Calculations on Pd2MnGa (space group I4/mmm) with r2SCAN yield a cell volume (Z = 2) of 116.3 Å³ and a volume per atom of 14.54 Å³.

With r2SCAN, we obtain for BeGaAlSiN4 (space group Pc) a cell volume of 152.8 Å³ and a number of formula units Z of 2.

With MACE-MPA-0+D3(BJ) (machine-learned potential), we obtain for TiCSi$_{2}$O$_{8}$ (space group #143) a cell volume of 180.1 Å³ and a number of atoms in the cell of 12.

Calculations on AuNbSe$_{4}$ (space group #12) with r2SCAN+rVV10 yield a cell volume (Z = 8) of 1128 Å³ and a volume per atom of 23.51 Å³.